DFT results

Calculations on rhombohedral AuGaS₂ (R3̄m, no. 166) with PBEsol yield a unit cell volume (hexagonal axes, 12 atoms) of 237.5 Å³.